Simulation summary

1. CsTaWO₆ in Imma, orthorhombic: r²SCAN splitting of the top two valence bands 0.00 eV
2. YBS₃O₁₂ in C2/c, monoclinic, zirconium-for-yttrium substitution, at the allowed chemical potentials that minimize its formation energy: r2SCAN with HSE06 band edges E_f(q = +1, E_F = E_VBM) -2.17 eV, E_f(q = 0, E_F = E_VBM) 2.38 eV, E_f(q = -1, E_F = E_VBM) 9.79 eV
3. Sr₃Sc₄O₉ in R3, rhombohedral: r2SCAN0 V/N 14 Å³ per atom
4. La₆MnGe₂S₁₄ in P3, trigonal: r²SCAN effective mass of holes in the a–b plane 7.1 m0, c-axis hole effective mass 8.8 m0